Simulation summary

At the r2SCAN+rVV10 level, CsCuRhCl6 in C2 shows an effective hole mass along a direction tilted 2° from the normal to the b–c plane of 12 m_0, a mh* (∥ b) of 12 m_0 and an effective mass of holes at 2° to the c-axis of 34 m_0.